Computed values

We ran r2SCAN+rVV10 with HSE06 band edges on substitutional arsenic on the selenium site in β-InSe (growth conditions giving the lowest defect formation energy) and found that its defect formation energy with E$_F$ halfway between the VBM and CBM is 0.82 eV.
We ran r2SCAN on ZrVCu in Amm2 and found that its Zr 4d PDOS at E$_F$ (states/eV/Zr atom) is 1.15, its V 3d PDOS at E$_F$ (states/eV/V atom) is 1.02 and its Cu 3d PDOS at E$_F$ (states/eV/Cu atom) is 0.17.
When V$_2$AlZn$_5$ in C222 is calculated with PBEsol, the cell volume per atom is 14.2 Å3/atom.
We ran r2SCAN+rVV10 on Cu$_2$MgTiTe$_4$ in P-42m and found that its modulus of elasticity in shear is 10 GPa and its E is 27 GPa.
When ZnHfO$_3$ in Pc is calculated with r2SCAN, the magnetic moment per atom is 0.00 Bohr magnetons per atom.
When ordered Mg$_{0.5}$Zn$_{0.5}$Se in P3m1 is calculated with r2SCAN+rVV10 and r2SCAN, the 11 component of the elastic stiffness tensor in Voigt notation is 87.9 GPa, the 12 component of the elastic stiffness tensor in Voigt notation is 45.8 GPa, the 13 component of the elastic stiffness tensor in Voigt notation is 37.9 GPa, the 33 component of the elastic stiffness tensor in Voigt notation is 103 GPa, the 44 component of the elastic stiffness tensor in Voigt notation is 17.0 GPa and the 14 component of the elastic stiffness tensor in Voigt notation is -0.6 GPa.
We ran r2SCAN on Zr$_5$Ni$_4$P$_4$ in I4/m and found that its mean Bader basin volume V$_{Bader}$ of Zr is 14.6 Å^3, its mean Bader basin volume V$_{Bader}$ of Ni is 11.9 Å^3 and its mean Bader basin volume V$_{Bader}$ of P is 17.9 Å^3.
We ran r2SCAN on Mn$_2$Al$_5$ in P6$_3$/mmc and found that its ρλ along the worst axis is 43.1 ×10⁻¹⁶ Ω m².
When TiIrRhZn in F-43m is calculated with r2SCAN, the formation energy per atom is -0.84 eV/atom.
When CsCl-type TiRh is calculated with r2SCAN, the D(E$_F$) is 1.38 per eV per atom.
We ran r2SCAN+rVV10 with HSE06 band edges on tetragonal NdOBr(001) grown on cubic ZnGa$_2$O$_4$(100) (remark: 4f levels left out) and found that its E$_v$(NdOBr) - E$_v$(ZnGa$_2$O$_4$) is 1.13 eV and its E$_c$(NdOBr) - E$_c$(ZnGa$_2$O$_4$) is 2.21 eV.
We ran HSEsol on Mo2AsP in Pmc21 and found that its calculated band gap is 0.00 eV.